| formula | space group | case | theory | remark | result |
|---|---|---|---|---|---|
| pyrochlore ferric fluoride | - | - | r2SCAN+U | - | net magnetic moment 0.00 μB/atom |
| rhombohedral NbSi<sub>2</sub>N<sub>4</sub> | R3m | - | r2SCAN meta-GGA | - | volume 11.0 Å³/atom |
| monoclinic NaGeSbO<sub>5</sub> | C2/c | - | r2SCAN meta-GGA | - | highest phonon frequency 896 cm-1; highest longitudinal phonon frequency at gamma 889 cm-1; mean phonon frequency 387 cm-1; Debye temperature of the mean phonon frequency 742 K; widest phonon gap 127 cm-1; zero point energy 71.9 meV/atom |
| triclinic Cu<sub>2</sub>FeAsO<sub>6</sub> | P1 | - | r2SCAN+U | - | electrons per atom (filled shells, As 4p) 1.1; band centre from the valence band top (filled shells, As 4p) -6.27 eV; electrons per atom (filled shells, O 2p) 5.1; band centre from the valence band top (filled shells, O 2p) -3.51 eV |
| rhombohedral Sr<sub>2</sub>NBr (strontium nitride bromide) | R-3m | (0001) surface, half a plane of Br termination above Sr | r2SCAN meta-GGA | - | empty surface states below conduction bottom 0.36 eV; tensile surface stress averaged over directions 0.1 N/m |
| orthorhombic NiSbSe | Pmn2<sub>1</sub> | - | r2SCAN meta-GGA | - | density of states within about 0.2 eV of the Fermi level 0.567 states/eV per atom; Drude plasma energy (mean over directions) 4.172 eV; resistivity times mean free path, ρλ (mean over directions) 13.36 10⁻¹⁶ Ω m² |
| rhombohedral SrCaNCl | R3m | - | r2SCAN+D4 | - | lowest optical phonon at the zone centre (negative if imaginary) 120.1 cm⁻¹; mean electronic relative permittivity 4.325; long-wavelength refractive index (mean over directions) 2.080; birefringence (extraordinary less ordinary index) -0.087 |
| monoclinic C<sub>8</sub>H<sub>6</sub>CuN<sub>8</sub> | C2/c | - | r2SCAN+rVV10 | - | other spins edge below the valence band top 0.04 eV; other spins edge above the conduction band bottom 1.95 eV |
| monoclinic KHf<sub>2</sub>Te<sub>4</sub> | C2/m | - | r2SCAN+rVV10 | - | mean Bader basin volume (K) 23.3 Å³; mean Bader basin volume (Hf) 15.2 Å³; mean Bader basin volume (Te) 43.8 Å³ |
| orthorhombic YScN<sub>2</sub> | Pmmn | ε<sub>biax</sub> = +1.5% in the (001) plane, all other strains zero | r2SCAN meta-GGA | - | mean distance to the nearest neighbour 2.328 Å; shortest distance from Sc to its first shell of neighbours 2.287 Å; longest distance from Sc to its first shell of neighbours 2.404 Å |
| MgAg2ZrSe4 | I-4 | +1.2% biaxial strain in the (001) plane | DFT (PBEsol) | - | hole mass (harmonic mean over directions) 0.985 m_e; energy relative to the unstrained cell 0.719 meV/atom; mean in-plane stress, positive in tension 0.361 GPa |
| orthorhombic P<sub>4</sub>ON<sub>6</sub> | Pnnm | H interstitial defect (H<sub>i</sub>), under the most favorable growth conditions for the defect | r2SCAN with HSE06 band edges | - | formation energy with Fermi level at valence band top (charge +1) -1.54 eV; formation energy with Fermi level at valence band top (charge 0) 2.56 eV; formation energy with Fermi level at valence band top (charge -1) 4.80 eV |
| orthorhombic Sr<sub>3</sub>Cu<sub>2</sub>Si<sub>3</sub> | Cmcm | - | r2SCAN meta-GGA | - | states at the Fermi level per eV per atom of its element (Sr 4d) 0.46; states at the Fermi level per eV per atom of its element (Cu 3d) 0.14; states at the Fermi level per eV per atom of its element (Si 3p) 0.68 |
| La3Rh8Sn | R3m | - | r2SCAN meta-GGA | - | states at Fermi level with spin-orbit coupling 0.72 per eV per atom |
| orthorhombic RbTb<sub>2</sub>Ag<sub>3</sub>Te<sub>5</sub> | Cmcm | - | r2SCAN+rVV10 | - | electron mass (along a) 0.23 m_e; electron mass (along c) 1.2 m_e; electron mass (along b) 1.4 m_e |
| orthorhombic Cd<sub>2</sub>ZnSe<sub>2</sub>S | Cmc2<sub>1</sub> | F incorporated on the Se sublattice (FSe), under the most favorable growth conditions for the defect | r2SCAN+rVV10 with HSE06 band edges | - | formation energy with Fermi level in mid gap 0.81 eV |
| orthorhombic SiS2 | Ibam | -3% uniaxial strain along [100] | optPBE-vdW | - | lowest optical phonon at the zone centre (negative if imaginary) 84.26 cm⁻¹ |
| orthorhombic ScHfGa<sub>3</sub> | Cmcm | - | r2SCAN meta-GGA | - | shear modulus 63.0 GPa; Young's modulus 158 GPa; Poisson ratio 0.25; density 8.06 g/cm³; hydrostatic bulk modulus 102 GPa; universal anisotropy index 1.4 |
| a-Zn<sub>0.79</sub>In<sub>0.21</sub>O<sub>1.1</sub> | - | - | r2SCAN with HSE06's shift | a learned potential made the glass | refractive index at 633 nm 2.148 |
| orthorhombic ordered Sr<sub>0.5</sub>Ca<sub>0.5</sub>Ga<sub>2</sub>O<sub>4</sub> | Imm2 | - | r2SCAN meta-GGA | - | rms displacement at 298 K (Sr, a) 0.103 Å; rms displacement at 298 K (Sr, b) 0.122 Å; rms displacement at 298 K (Sr, c) 0.115 Å; rms displacement at 298 K (Ca, a) 0.093 Å; rms displacement at 298 K (Ca, b) 0.088 Å; rms displacement at 298 K (Ca, c) 0.088 Å |
| monoclinic Sc<sub>6</sub>Co<sub>3</sub>AsP<sub>2</sub> | C2 | pressure: 10 GPa | r2SCAN+SOC | - | calculated band gap 0.00 eV |
| orthorhombic Cd<sub>2</sub>ZnTe<sub>2</sub>Se | Cmc2<sub>1</sub> | Zn-site vacancy (VZn) | DD-RSH-CAM | - | transition level above valence band (0/-2) 0.89 eV; transition level below conduction band (0/-2) 1.31 eV |
| rhombohedral Y<sub>2</sub>PS | R-3m | - | Meep, on r2SCAN | - | wire-grid extinction ratio at 365 nm 15.0 dB; wire-grid transmittance at 365 nm 72 % |
| I4/mmm TiAl3(001) on Cc Cu2GeS3(010), fit 2 | - | - | r2SCAN+rVV10 | - | shortest distance across 2.35 Å; interface dipole -0.464 eV |
| orthorhombic VIrRhCo | Pmmm | pressure: 8 GPa | HSE06 hybrid DFT | - | volume 12.2 Å³/atom |
| tetragonal SrMg<sub>2</sub>Ag<sub>4</sub> | I4/mmm | - | isotropic Eliashberg theory in r2SCAN | - | superconducting temperature by isotropic Eliashberg theory 0.0 K |
| RbLiHgF6 | P312 | - | PET-MAD-S 1.6 (machine-learned potential) | - | bulk modulus 27 GPa |
| orthorhombic CsSc(SeO<sub>3</sub>)<sub>2</sub> | Pnma | - | r2SCAN meta-GGA | - | quadrupole coupling size (Sc) 5.50 MHz; highest NQR line (Sc) 1.13 MHz |
| monoclinic Ba<sub>3</sub>Sn<sub>2</sub>S<sub>7</sub> | P2<sub>1</sub>/c | - | r2SCAN+rVV10 | - | nearest neighbours (Sn–S) 2.34 Å; nearest neighbours (Ba–S) 3.07 Å |
| orthorhombic RuSbAs | Pmn2<sub>1</sub> | at 300 kelvin | r2SCAN meta-GGA | - | lattice thermal conductivity 24 W/(m K); isotopically pure lattice thermal conductivity 25 W/(m K); lattice thermal conductivity in 100 nm grains 14 W/(m K); lattice thermal diffusivity 12 mm²/s; isochoric heat capacity 2.02 MJ/(m³ K); heat capacity weighted anharmonic linewidth percent of frequency 0.28 |
| tetragonal Hf<sub>3</sub>Te<sub>2</sub> | I4/mmm | uniaxial strain ε = +0.75% along [100] | optB88-vdW | - | density of states within about 0.2 eV of the Fermi level 0.466 states/eV per atom |
| Pm-3m Ba<sub>3</sub>SnO(110) with an Im-3m K(110) overlayer | - | - | r2SCAN+rVV10 | - | work of separation 0.34 J/m²; shortest distance across 2.76 Å; contact potential 0.64 eV |